crystal & symmetry & method & remark & magnetic moment per formula unit [μB] \\
\hline
Cu₂FeGaRh₂O₇ & R3m & r2SCAN+U & the magnetic order is undecided & 0.00 \\
FeV2Te4 & C2/m & r2SCAN & - & 7.94 \\